DFT results

[GGA-PBEsol] Co4PtCu in P-6, hexagonal (remark: another spin order may be lower): total magnetic moment per formula unit = 7.17 μB
[r²SCAN] Li3MnU2Se6 in C2/m, monoclinic: total magnetic moment per formula unit = 0.00 μB
[GGA-PBEsol] half-Heusler ErPdBi (remark: other calculations of this phase find no net moment): total magnetic moment = 2.68 μB per formula unit
[r²SCAN] Ge3SiO8 in P3221: magnetic moment per formula unit = 0.00 μB
[GGA-PBE] RbCrTe3 in P63/mmc, hexagonal: net magnetic moment = 0.00 μB per formula unit
[r²SCAN] La4SnTe3 in I4/mmm, tetragonal: total spin moment per formula unit = 0.00 μB
[r²SCAN] Bi6TeO12 in R-3: magnetic moment = 0.00 μB/formula unit
[r²SCAN] ScHf in Pmma, orthorhombic: total spin moment per formula unit = 0.00 μB
[r2SCAN+rVV10] CsCdInSb2 in P3m1, trigonal: total magnetic moment = 0.00 μB per formula unit
[r2SCANh] MoOCl2 in C2/m, monoclinic (remark: in its own antiferromagnetic order): net moment per formula unit = 0.00 μB
[r2SCAN+rVV10] C12H20Cl8N2Ni3O2 in P-1, triclinic: magnetic moment per formula unit = 0.00 μB
[r²SCAN] YSbSe3 in R3m, rhombohedral: magnetic moment per formula unit = 0.00 μB
[revTPSS] Sr2ZrRuO6 in C2/m: net magnetic moment per f.u. = 0.05 Bohr magnetons
[r2SCAN+U] NbVF6 in P-1, triclinic: magnetic moment = 4.0 μB/formula unit
[r²SCAN] LaIn3(BO3)4 in R32, rhombohedral: net magnetic moment = 0.00 μB/formula unit
[r²SCAN] Na3Li3ZnNi2O6 in P31m, trigonal (remark: another spin order may be lower): net moment per formula unit = 4.00 μB